First-principles data

Calculations on P2S5 in P31m with r2SCAN+rVV10 yield a total magnetic moment of 0.00 μB/formula unit.